Calculated properties

tetragonal Fe₁₄CoNi (space group I4/mmm, No. 139)
functional: MACE-MPA-0 (machine-learned potential)
unit-cell volume (Z = 2): 378.4 Å³

monoclinic CsHgI₃ (space group C2/m, No. 12)
functional: r²SCAN+rVV10
unit cell volume (20 atoms): 901.6 Å³
volume per atom: 45.08 Å³

hexagonal gadolinia
functional: r²SCAN
volume of the unit cell (5 atoms): 70.98 Å³

monoclinic BiAsTe₃ (space group P2₁/m, No. 11)
functional: SCAN+rVV10
volume of the unit cell: 323.5 Å³
number of formula units Z: 2

tetragonal Ba₂Mg₄InSi₃ (space group P4̄m2, No. 115)
functional: r²SCAN
cell volume: 252.9 Å³
number of atoms in the cell: 10

K2GeBr6 (space group Fm-3m)
functional: PBE
volume of the unit cell (36 atoms): 1187 Å³

hexagonal CuInBi (space group P6₃mc, No. 186)
functional: PET-OMat-S (machine-learned potential)
cell volume V (Z = 2): 148.5 Å³

tetragonal TaSiGe₂ (space group P4̄m2, No. 115)
functional: PET-OMAD-S (machine-learned potential)
unit cell volume (4 atoms): 90.55 Å³